Simulation summary

Formula	Space group	Functional	Result
monoclinic Ba3Pd4Ag2	C2/m, No. 12	r²SCAN	field gradient Vzz (Ag) 12.5 ×10²¹ V/m²; field gradient's asymmetry (Ag) 0.69
orthorhombic Pr2ZrSe5	Pnma, No. 62	r²SCAN	field gradient Vzz (Zr) -4.57 ×10²¹ V/m²; field gradient's asymmetry (Zr) 0.97; quadrupole coupling size (Zr) 19.4 MHz; highest NQR line (Zr) 5.17 MHz
Tl2HgNpBr8	P2/m	r²SCAN+U	field gradient Vzz (Tl) 2.69 ×10²¹ V/m²
MgMoO4	P2/c	r²SCAN	field gradient Vzz (Mg) 0.36 ×10²¹ V/m²; field gradient's asymmetry (Mg) 0.86; quadrupole coupling size (Mg) 1.75 MHz; highest NQR line (Mg) 0.473 MHz; field gradient Vzz (Mo) 12.0 ×10²¹ V/m²; field gradient's asymmetry (Mo) 0.13